Calculated properties

Ge$_{3}$O$_{4}$ in Pbam | HSE | formation energy: -1.28 eV/atom
BeHg$_{2}$SSe$_{2}$ in Imm2 | PET-OMAD-S (machine-learned potential) | shear modulus (Hill average): 23.35 GPa | Young's modulus (Hill average): 62.14 GPa | Poisson's ratio (Hill average): 0.331 | longitudinal speed of sound in a polycrystal: 3.581 km/s | transverse speed of sound in a polycrystal: 1.801 km/s | elastic Debye temperature: 211.2 K
TaFe$_{2}$Al in Fm$\bar{3}$m, keeping the VFe$_{2}$Al lattice | r²SCAN | net magnetic moment: 0.00 μB/atom
chalcopyrite AgAlSe2 in I-42d, interstitial Se | r2SCAN with HSE06 band edges (remark: further charges may be stable) | zero phonon line (electron capture at charge +1): 1.84 eV | relaxation energy (electron capture at charge +1): 0.16 eV | mean phonon energy (electron capture at charge +1): 32 meV | lower bound on the Huang Rhys factor (electron capture at charge +1): 5.2 | classical barrier to nonradiative capture (electron capture at charge +1): 4.28 eV | emission peak if radiative (electron capture at charge +1): 1.67 eV